According to r2SCAN, Zn8GaAl6 in P-3 has an imaginary part of the dielectric constant due to interband transitions at 0.5 eV of 184, an imaginary part of the dielectric constant due to interband transitions at 0.75 eV of 138, an imaginary part of the dielectric constant due to interband transitions at 1 eV of 118, an imaginary part of the dielectric constant due to interband transitions at 1.25 eV of 90, an imaginary part of the dielectric constant due to interband transitions at 1.5 eV of 55 and an imaginary part of the dielectric constant due to interband transitions at 2 eV of 25.